DFT results

Ga₂TeSe₂ (P1) by PBEsol -> cell volume (Z = 2) 266.3 Å³
Co₅NiB₂ (C2) by PBEsol -> cell volume 285.8 Å³, number of atoms in the cell 32
CoNi₃ (I4/mmm) by PET-OMat-S (machine-learned potential) -> cell volume 172.5 Å³, number of atoms in the cell 16
YNiGe₃ (Cmmm) by r²SCAN+D3 -> cell volume 351.4 Å³, number of formula units Z 4, volume per atom 17.57 Å³
D022 MoAl₃ by r2SCAN -> cell volume 119.0 Å³, number of atoms in the cell 8
C₁₃H₁₈N₂O₅ (P2₁) by r²SCAN+rVV10 -> cell volume (76 atoms) 639.2 Å³
Ti₂V₃P₅ (R3̄m) by r²SCAN+rVV10 -> cell volume (hexagonal axes) 439.5 Å³, number of atoms in the cell 30
Li₂RhAl (F4̄3m) by PBEsol -> cell volume (Z = 4) 209.1 Å³, volume per atom 13.07 Å³
Pt₆Zn₂N (P4/mmm) by PBEsol -> cell volume (9 atoms) 128.2 Å³
Gd₂WO₆ (I4̄2m) by r2SCAN -> cell volume (18 atoms) 267.5 Å³
CdHgSTe (R3m) by Stillinger-Weber (force field) -> cell volume (hexagonal axes, 12 atoms) 349.6 Å³
CuAu-ordered GaAlAs₂ (P4̄m2) by LDA -> cell volume 89.44 Å³, number of atoms in the cell 4
ZnMn₂O₈ (P3̄) by r²SCAN+rVV10 -> cell volume 146.3 Å³, number of atoms in the cell 11
Sc₃Mn₂Pd (P4/mmm) by MACE-MPA-0 (machine-learned potential) -> cell volume 105.3 Å³, number of formula units Z 1
Cs₂ZnTe₂ (Ibam) by r²SCAN+rVV10 -> cell volume 838.0 Å³, number of formula units Z 4
Be₃HgS₂Te₂ (R3m) by MACE-MPA-0 (machine-learned potential) -> cell volume (hexagonal axes, 24 atoms) 521.2 Å³, volume per atom 21.72 Å³
YMn2SiP (I4mm) by r²SCAN+rVV10 -> cell volume 149.2 Å³, number of formula units Z 2
SiGe (Pmma) by PBE -> cell volume 87.91 Å³, number of formula units Z 2
LaAu (Cmcm) by PBEsol -> cell volume 212.6 Å³, number of formula units Z 4
LiCu₃Tc₆Te₃S₈ (R3̄c) by r2SCAN -> cell volume (hexagonal axes) 2824 Å³, number of atoms in the cell 126
CsCdSb (P4/nmm) by r²SCAN+rVV10 -> cell volume 215.0 Å³, number of formula units Z 2
InZr₂SbTe₂ (P4̄m2) by r2SCAN -> cell volume (Z = 1) 147.2 Å³
Sr₄AlTaO₈ (C2/m) by r2SCAN -> cell volume 382.6 Å³, number of atoms in the cell 28
FeNi₁₄Al (Amm2) by r2SCAN -> cell volume (32 atoms) 343.7 Å³